First-principles data

stannous tungstate (#109) by DFT (PBEsol) => cell volume 297.6 Å³, number of formula units Z 4, volume per atom 12.40 Å³
HfN2Nb (#187) by DFT (PBE) => unit cell volume 45.18 Å³, number of formula units Z 1
Ge3N4Zn3 (#164) by DFT (r2SCAN) => conventional cell volume (10 atoms) 143.2 Å³
stannite-type CdCu2SiTe4 by r2SCAN+rVV10 => cell volume 441.4 Å³, number of atoms in the cell 16, volume per atom 27.59 Å³